r2SCAN gives calcium zirconate (CaZrO3) in I4/mcm a ⟨V_Bader⟩(Ca) of 12.8 Å^3, a ⟨V_Bader⟩(Zr) of 9.7 Å^3 and a ⟨V_Bader⟩(O) of 14.5 Å^3.
r2SCAN predicts that Na6ZnSi2 in C2/m has a ⟨V_Bader⟩(Na) of 11.9 Å^3, a ⟨V_Bader⟩(Zn) of 32.2 Å^3 and a ⟨V_Bader⟩(Si) of 57.7 Å^3.
r2SCAN predicts that LuCo3B2 in P6/mmm has a ⟨V_Bader⟩(Lu) of 12.7 Å^3, a ⟨V_Bader⟩(Co) of 11.2 Å^3 and a ⟨V_Bader⟩(B) of 8.3 Å^3.
r2SCAN gives actinium oxide (Ac2O3) in P-3m1 a ⟨V_Bader⟩(Ac) of 22.2 Å^3 and a ⟨V_Bader⟩(O) of 15.8 Å^3.